| Formula | Symmetry | Functional | Result |
|---|---|---|---|
| tetragonal PtNa₂H₄ | I4/mmm | PBEsol | unit cell volume 179.0 Å³; number of atoms in the cell 14 |
| ZnZr6N4 | P63/mmc | r²SCAN | unit cell volume 322.7 Å³; number of atoms in the cell 22 |
| TaNb3Se2 | P4mm | BEEF-vdW | unit cell volume 118.6 Å³; number of formula units Z 1 |
| monoclinic potassium nitrite | Cm | r2SCAN+rVV10 | unit cell volume (8 atoms) 137.7 Å³ |